DFT-PBEsol predicts that YAu3B2 (P6/mmm) has a unit cell volume (Z = 1) of 90.89 Å³.

DFT-PBE predicts that Sc2CN (P4/mmm) has a unit cell volume of 48.72 Å³, a number of atoms in the cell of 4 and a volume per atom of 12.18 Å³.

PET-OMat-S (machine-learned potential) gives LaPd2Si3 (P6/mmm) a unit cell volume (6 atoms) of 105.2 Å³.

DFT-HSE06 gives In5AlAs6 (R3) a unit cell volume (hexagonal axes, Z = 3) of 985.3 Å³.

r2SCAN+rVV10 predicts that ScNi3PtAu (R3m) has a unit cell volume (hexagonal axes, 18 atoms) of 248.0 Å³.

DFT-PBEsol gives Sr8S2TeSe5 (Immm) a unit cell volume of 951.9 Å³, a number of atoms in the cell of 32 and a volume per atom of 29.75 Å³.

DFT-r2SCAN gives Ca2MoSeO8 (I-4) a unit cell volume (24 atoms) of 305.7 Å³ and a volume per atom of 12.74 Å³.

DFT (LDA) predicts that aluminium sulphide (P-3m1) has a unit cell volume of 89.14 Å³ and a number of formula units Z of 1.

r2SCAN+rVV10 gives K3LaNd2Te6 (C2/m) a unit cell volume of 897.1 Å³, a number of atoms in the cell of 24 and a volume per atom of 37.38 Å³.

LAK gives cubic SrSnO3 (Pm-3m) a unit cell volume (Z = 1) of 67.91 Å³.

MACE-MPA-0 (machine-learned potential) predicts that Mn5Rh (Cmmm) has a unit cell volume of 144.3 Å³ and a number of atoms in the cell of 12.

DFT-PBEsol predicts that PtAg3Sn4 (P2/m) has a unit cell volume of 173.8 Å³ and a number of formula units Z of 1.

DFT-r2SCAN gives Ag3O (P21/m) a unit cell volume of 120.6 Å³ and a number of atoms in the cell of 8.

DFT-r2SCAN gives CaAu (Pm-3m) a unit cell volume (2 atoms) of 46.74 Å³.

DFT-r2SCAN gives BaTl6 (R-3m) a unit cell volume (hexagonal axes, Z = 3) of 681.5 Å³.

DFT-HSE06 predicts that Sc2HfN3 (I4/mmm) has a unit cell volume (Z = 2) of 136.1 Å³.

MACE-MPA-0 (machine-learned potential) gives B2 PdCu a unit cell volume (Z = 1) of 27.63 Å³.

DFT-PBEsol gives HfZr2TiO8 (I-4) a unit cell volume of 259.8 Å³ and a number of formula units Z of 2.

DFT-PBEsol gives Sn3Si2C (Cm) a unit cell volume of 251.6 Å³, a number of atoms in the cell of 12 and a volume per atom of 20.97 Å³.

DFT (LDA) predicts that Mn2GeTe4 (I-42m) has a unit cell volume (Z = 2) of 409.5 Å³.

DFT-PBEsol predicts that Hf5Pd (P2/m) has a unit cell volume of 119.8 Å³ and a number of formula units Z of 1.

DFT-r2SCAN gives MgTa2S6 (C2/m) a unit cell volume of 466.6 Å³ and a number of atoms in the cell of 18.

DFT (LDA) predicts that ordered Nb2Te0.5Se0.5 (Imma) has a unit cell volume (24 atoms) of 478.2 Å³.

r2SCAN+rVV10 gives RbK3Cl4 (Pm-3m) a unit cell volume of 253.1 Å³ and a number of formula units Z of 1.